Calculations on Y₂H₅Cl in R3m with r2SCAN+D4 yield a net magnetic moment of 0.00 μB per atom. With DFT (PBE), we obtain for ZnLi₇Si in P3̄m1 a net magnetic moment of 0.00 μB per atom. With DFT (PBEsol), we obtain for MgPd2Sn in Fm-3m a net magnetic moment of 0.00 μB per atom. Calculations on Hf2Ni2GeSi in P21/m with r2SCAN meta-GGA yield a net magnetic moment of 0.00 μB per atom. With DFT (PBE), we obtain for AlCu₂Li₅ in P4mm a net magnetic moment of 0.00 μB per atom. With DFT (PBE), we obtain for Pd₂MgEu in P6₃/mmc a net magnetic moment of 0.00 μB per atom. With r2SCAN meta-GGA, we obtain for ReYB₄ in Pbam a net magnetic moment of 0.00 μB per atom. With HSE06 hybrid DFT, we obtain for aluminum antimonate in I4₁md a net magnetic moment of 0.00 μB per atom.